Simulation summary

Within vdW-DF3-opt2, MnB4 (P21/c) is found to have a spin moment of manganese of 0.00 Bohr magnetons. Experimentally, MnSn2 (I4/mcm) has an ordered moment of 2.33 μB (tetragonal, for Mn, 4.2 K). Within HSEsol, MnSn2 (I4/mcm, tetragonal) is found to have a spin moment of manganese of 4.04 Bohr magnetons. In experiments on MnO (Fm-3m), the ordered moment is 4.58 μB (for Mn). Within vdW-DF-cx, manganosite (MnO) is found to have a spin moment of manganese of 4.01 Bohr magnetons.